DFT results

Calculations on Cs5NaAs2 (P63/mmc) with r2SCAN with spin–orbit coupling yield a valence-band spin splitting Δv of 0.00 meV, a valence-band linear Rashba/Dresselhaus spin-splitting coefficient of 0.00 eV Å, a CB spin splitting of 0.00 meV and a k-linear conduction-band spin-splitting coefficient of 0.00 eV Å.

With r2SCAN+rVV10, we obtain for AgSnSbSe3 (P2_1/m, #11) an Ag 4d orbital occupancy per atom of 9.8, a centroid of the occupied Ag 4d PDOS (E_VBM = 0) of -4.20 eV, a Sn 5s orbital occupancy per atom of 1.9, a centroid of the occupied Sn 5s PDOS (E_VBM = 0) of -5.94 eV, a Sn 5p orbital occupancy per atom of 1.7 and a Sb 5s orbital occupancy per atom of 1.9.

With r2SCAN, we obtain for Ti4Fe2In5 (P2/m) a modulus of elasticity in shear of 58.7 GPa, an elastic modulus (E) of 145 GPa, a Poisson's ratio of 0.24, a crystal density of 7.25 g/cm3, a hydrostatic bulk modulus of 92.7 GPa and a universal elastic anisotropy index of 0.15.

Calculations on barium trisulfide (Aea2, #41) with r2SCAN+rVV10 yield a conduction-band effective mass of 1.10 m0.

With r2SCAN, we obtain for Pu(BH4)2 (R-3m, #166) a F_vib(50 K) of 195 meV atom⁻¹, a F_vib(100 K) of 194 meV atom⁻¹, a F_vib(200 K) of 188 meV atom⁻¹, a F_vib(298 K) of 178 meV atom⁻¹, a F_vib(600 K) of 128 meV atom⁻¹ and a F_vib(1000 K) of 24 meV atom⁻¹.

Calculations on Na2Mn(SO4)2·4H2O (P2_1/c, #14) with r2SCAN+U yield an rms displacement u_rms of Na along [100] at T = 298 K of 0.140 angstrom, a root mean square displacement (RMSD) of Na along the crystallographic b axis at 298 K of 0.135 angstrom, a root mean square atomic displacement (Na, ∥ c, 298 K) of 0.125 angstrom, an rms displacement u_rms of Mn along [100] at T = 298 K of 0.114 angstrom, a root mean square displacement (RMSD) of Mn along the crystallographic b axis at 298 K of 0.105 angstrom and a root mean square atomic displacement (Mn, ∥ c, 298 K) of 0.106 angstrom.

With SevenNet-0 (machine-learned potential), we obtain for InGa2AlAs4 (Pmm2) an average volume per atom of 25.1 Å³/atom.

Calculations on PtVTe2 (P2_1/c, #14) with r2SCAN+rVV10 yield a DOS at the Fermi level (SOC included) of 0.38 per eV per atom.

With r2SCAN+rVV10, we obtain for amorphous Ge23Sb11Se42S24 (remark: a learned potential made the glass) a volumetric mass density of 3.97 g/cm3.

Calculations on SrCaIrGaO6 (Cm, #8) (-2% strain applied along the [001] axis) with r2SCAN yield a distance from strontium to the furthest atom in its first coordination sphere of 2.567 angstrom and an average transverse strain of 0.745 %.

With r2SCAN+rVV10 with HSE06 band edges, we obtain for antisite Sn on the Cd sublattice in Cd2Sn2AsP3 (C2, #5) (remark: further charges may be stable) a charge-state transition level (2+/1+) referenced to the VBM of 0.94 eV, a charge-state transition level (2+/1+) under the CBM of 0.02 eV, a charge-state transition level (1+/0) referenced to the VBM of 0.96 eV and a charge-state transition level (1+/0) under the CBM of 0.01 eV.

Calculations on CaCuO2 (P4/mmm) with MACE-MPA-0 (machine-learned potential) yield a maximum zone-centre phonon frequency ω_max of the modelled cell of 564.5 cm^-1.